| Compound | Symmetry | Theory | Remark | Result |
|---|---|---|---|---|
| HfZn₃PN₅ | Cc | r2SCAN+rVV10 | - | unit cell volume (Z = 4) 457.6 Å³; volume per atom 11.44 Å³ |
| Ga₂Fe₄Lu | P4₂/mnm | GGA-PBE | - | volume of the conventional unit cell (Z = 2) 202.4 Å³ |
| lanthanum oxide chloride | P4/nmm | PBE+D3 | - | volume of the unit cell 117.1 Å³; number of formula units Z 2 |
| Bi₂HgCdAs₂ | Pm | MACE-MPA-0 (machine-learned potential) | - | conventional cell volume 175.6 Å³; number of formula units Z 1 |
| B11 AgZr | - | EAM (force field) | doubtful: it relaxed to a cell whose proportions differ from the given one's by over 8% | unit cell volume (4 atoms) 81.41 Å³ |
| InPd₂Yb₂ | P4/mbm | r²SCAN | - | volume of the unit cell (10 atoms) 217.8 Å³; volume per atom 21.78 Å³ |
| phenacite-type germanium(IV) nitride | - | GGA-PBEsol | - | unit-cell volume (Z = 2) 173.5 Å³ |
| cobalt(IV) oxide | Pa3̄ | r2SCAN+U | - | unit cell volume 95.64 Å³; number of formula units Z 4 |
| AlInAu | F4̄3m | GGA-PBE | - | cell volume V (12 atoms) 258.1 Å³ |
| Al₆Zn₂Rh | P6̄2m | GGA-PBEsol | - | volume of the conventional unit cell 137.8 Å³; number of atoms in the cell 9 |
| Zr2Al3C4 | P-6m2 | r²SCAN | - | volume of the unit cell 109.7 Å³; number of formula units Z 1 |
| MoHg₃N₄ | Pmn2₁ | r²SCAN | - | cell volume 254.5 Å³; number of atoms in the cell 16 |
| Sc₇Pb₂N₆ | P6̄m2 | r2SCAN+rVV10 | - | unit-cell volume (Z = 2) 424.2 Å³ |
| Mn5CrO8 | C2/m | r²SCAN | - | unit cell volume 306.0 Å³; number of formula units Z 2 |
| InLa₂Sb₄ | P4̄m2 | r2SCAN+rVV10 | - | cell volume V (Z = 1) 214.9 Å³ |
| Ga₄Ta | Im3̄m | r²SCAN | - | unit-cell volume (10 atoms) 217.2 Å³ |
| CoCs₃I₅ | P4̄3m | GGA-PBE | - | cell volume (9 atoms) 529.0 Å³ |
| copper(II) chloroaluminate | P2₁/c | r2SCAN+rVV10 | - | unit cell volume (22 atoms) 557.3 Å³ |
| AlGaZr | Pmma | GGA-PBEsol | doubtful: it relaxed to a cell whose proportions differ from the given one's by over 8% | unit cell volume (6 atoms) 104.4 Å³; volume per atom 17.40 Å³ |
| Cu₃SiSe₄ | I4̄2m | r²SCAN | - | cell volume 328.0 Å³; number of atoms in the cell 16 |
| AgYGe | P6̄2m | GGA-PBEsol | - | unit cell volume 179.4 Å³; number of atoms in the cell 9 |
| BaPbCl4 | Pmc21 | r²SCAN | - | unit cell volume (Z = 2) 339.1 Å³ |
| Sc2HfC2 | Immm | PET-MAD-S 1.6 (machine-learned potential) | - | cell volume V 152.7 Å³; number of formula units Z 2 |
| SrCuGe | P-6m2 | r2SCAN+SOC | - | unit cell volume (Z = 1) 70.09 Å³ |